Calculated properties

At the r2SCAN+rVV10 level, monoclinic S4 Sn1 Ti1 [C2/m] shows a DOS at EF of 0.044 per eV per atom. At the r²SCAN level, Pr3WO6Cl3 [P63/m] (at 600 K) shows a median speed of the phonons responsible for heat conduction along the hardest heat-flow direction of 1.8 km s⁻¹ and a median relaxation time of heat-carrying phonons along the lowest-κ direction of 5.7 ps. According to r²SCAN, tetragonal Al3 Ba1 Sr2 Zn6 [P4/mmm] has a bulk modulus of 44 GPa. At the r2SCAN+U level, Rb3CuMn2Cl9 [C2/m] shows a hole eff. mass (3° from [10−1]) of 0.76 mₑ, a hole eff. mass (17° from [101]) of 2.6 mₑ and a hole effective mass along b of 4.8 mₑ. At the r2SCAN+rVV10 level, K6YbI8 [Fm-3m] shows a calculated minimum direct energy gap of 1.05 eV and a calculated SOC-corrected band gap of 0.49 eV. At the HSE level, Rb2MnI2Br4 [I4/mmm] shows a maximum magnitude of the atomic-sphere moment μ(Mn) of 3.83 μ_B, a maximum magnitude of the atomic-sphere moment μ(I) of 0.18 μ_B and a maximum magnitude of the atomic-sphere moment μ(Br) of 0.10 μ_B. According to r²SCAN, monoclinic Cd1 Mg3 S2 Te3 Zn1 [Cm] (-1.6% biaxial strain in the (001) plane) has a min. optical phonon freq. at Γ (imag. as negative) of 43.66 cm⁻¹, a ⟨ε∞⟩ of 5.425 and a n∞ (orientational average) of 2.329. According to r²SCAN, tetragonal Ag2 Pd1 Y3 [P4/mmm] (at 0.5 GPa) has a min. optical phonon freq. at Γ (imag. as negative) of 58.15 cm⁻¹.